Calculated properties

[DFT-HSE06] LaNiGe₂Si (space group I4mm, #107) (remark: doubtful: it includes the strain energy of another functional's geometry): E_form = -0.7 eV atom⁻¹
[revTPSS] Ta₂WMn (space group P4/mmm, #123) (remark: doubtful: it includes the strain energy of another functional's geometry): E_form = -0.1 eV atom⁻¹